DFT results

Q: What does r2SCAN+U give for Rb₂PdPu₃O₁₂ [R3̄]?
A: The first-neighbor distance r(Pu–O) is 1.92 angstrom, the first-neighbor distance r(Pd–O) is 1.98 angstrom and the first-neighbor distance r(Rb–O) is 3.27 angstrom.

Q: What does r²SCAN give for La2Co3NiP4 [P-4m2]?
A: The first-neighbor distance r(Co–P) is 2.25 angstrom, the first-neighbor distance r(Ni–P) is 2.37 angstrom and the first-neighbor distance r(La–P) is 3.04 angstrom.

Q: What does r2SCAN+rVV10 give for AgMn₂GeTe₄ [I4̄2m]?
A: The first-neighbor distance r(Mn–Te) is 2.70 angstrom, the first-neighbor distance r(Ge–Te) is 2.73 angstrom and the first-neighbor distance r(Ag–Te) is 2.78 angstrom.

Q: What does r2SCAN+rVV10 give for GdDyH2I4 [P-6m2]?
A: The first-neighbor distance r(Dy–H) is 2.31 angstrom, the first-neighbor distance r(Gd–H) is 2.31 angstrom, the first-neighbor distance r(Dy–I) is 3.12 angstrom and the first-neighbor distance r(Gd–I) is 3.14 angstrom.